DFT results

GGA-PBEsol gives the cesium sodium bismuth fluoride Cs₂NaBiF₆ in P4/mmm a conventional cell volume of 199.0 Å³ and a number of atoms in the cell of 10.
GGA-PBEsol gives the Nb-Co-Be-Al compound Nb₆Co₈Be₈Al₇ in Fm3̄m a conventional cell volume (Z = 4) of 1365 Å³.
GGA-PBEsol predicts that H2CdSnO4 in Pm has a conventional cell volume (Z = 1) of 80.68 Å³.
r2SCAN meta-GGA predicts that the Y-Cu-Ga compound YCuGa in Pnma has a conventional cell volume of 225.6 Å³ and a number of atoms in the cell of 12.
rev-vdW-DF2 predicts that wurtzite CdS in P6₃mc has a conventional cell volume (4 atoms) of 103.9 Å³.
r2SCAN meta-GGA gives the cobalt aluminum oxide CoAl₃O₆ in R3 a conventional cell volume (hexagonal axes, 30 atoms) of 255.3 Å³.
OFR2 gives the palladium zinc nitride PdZn₃N in Pm3̄m a conventional cell volume of 65.70 Å³, a number of formula units Z of 1 and a volume per atom of 13.14 Å³.
rVV10 gives the indium aluminum selenide InAlSe₃ in C2/m a conventional cell volume of 548.2 Å³, a number of atoms in the cell of 20 and a volume per atom of 27.41 Å³.
SG4 predicts that AgCuSi₄P₆ in Cm has a conventional cell volume (24 atoms) of 437.4 Å³.
LAK predicts that the potassium silver selenide KAg₃Se₂ in C2/m has a conventional cell volume (Z = 4) of 621.7 Å³.
PET-OMat-S (machine-learned potential) gives Cu3AlNi2O6 in C2/m a conventional cell volume (Z = 2) of 259.4 Å³.
r2SCAN+SOC gives the W-Al compound WAl₂ in P6₄22 a conventional cell volume of 136.7 Å³ and a number of formula units Z of 3.
GGA-PBEsol gives AuAgK₄SbAs in Cm a conventional cell volume (Z = 2) of 494.8 Å³.
r2SCAN meta-GGA gives trigonal K₂GeF₆ a conventional cell volume (Z = 1) of 125.4 Å³ and a volume per atom of 13.94 Å³.
GGA-PBEsol predicts that the tantalum titanium vanadium silicide TaTiV₂Si₈ in C222 has a conventional cell volume of 318.4 Å³ and a number of formula units Z of 2.
r2SCAN meta-GGA gives ordered Zr₂Se₂.₅S₀.₅ in C2/m a conventional cell volume of 457.6 Å³ and a number of atoms in the cell of 20.
rVV10 gives ordered GaSe₀.₅S₀.₅ in P1 (remark: doubtful: it relaxed to a cell whose proportions differ from the given one's by over 8%) a conventional cell volume (12 atoms) of 289.9 Å³.
r2SCAN meta-GGA predicts that the strontium molybdenum oxide SrMo₂O₄ in I4₁/amd has a conventional cell volume of 365.4 Å³ and a number of formula units Z of 4.
PET-OMAD-S (machine-learned potential) predicts that CdGeN₂ in P3m1 has a conventional cell volume of 53.51 Å³, a number of formula units Z of 1 and a volume per atom of 13.38 Å³.
DFT-LDA gives ScSiGeNbO₈ in I4̄m2 a conventional cell volume (Z = 2) of 253.1 Å³.
PET-OMat-S (machine-learned potential) gives Ru4NiCu3Al8 in Amm2 a conventional cell volume of 425.7 Å³, a number of formula units Z of 2 and a volume per atom of 13.30 Å³.
DFT-LDA predicts that K2NiF4-type ZnRb₂F₄ has a conventional cell volume of 217.1 Å³, a number of formula units Z of 2 and a volume per atom of 15.51 Å³.
DFT-LDA gives the silver bismuth oxide AgBiO₂ in P4mm a conventional cell volume (Z = 1) of 57.49 Å³.
r2SCAN meta-GGA predicts that Ca2PbSb2 in P-3m1 has a conventional cell volume (5 atoms) of 166.6 Å³.
PET-MAD-S 1.6 (machine-learned potential) gives Hg2Zn3SeTe4 in R3m a conventional cell volume (hexagonal axes) of 901.1 Å³ and a number of formula units Z of 3.
GGA-PBEsol gives Ga2AlN3 in I-4m2 a conventional cell volume (12 atoms) of 132.9 Å³.
GGA-PBEsol gives Dy₂SiTe in Pm a conventional cell volume of 415.7 Å³ and a number of atoms in the cell of 16.
r2SCAN meta-GGA predicts that the barium cerium neptunium oxide Ba₃CeNp₂O₉ in P3̄m1 has a conventional cell volume (Z = 1) of 262.0 Å³ and a volume per atom of 17.47 Å³.
r2SCAN+rVV10 gives Sc4Se5 in C2/m a conventional cell volume (18 atoms) of 396.4 Å³.
r2SCAN+rVV10 predicts that ScSbTe₃ in Pnma has a conventional cell volume of 649.0 Å³ and a number of atoms in the cell of 20.
r2SCAN meta-GGA gives the lead osmium oxide PbOs₂O₆ in R3̄m a conventional cell volume (hexagonal axes, Z = 9) of 1016 Å³.
GGA-PBEsol gives the thorium silicide Th₃Si₂ in P4/mbm a conventional cell volume of 247.1 Å³ and a number of atoms in the cell of 10.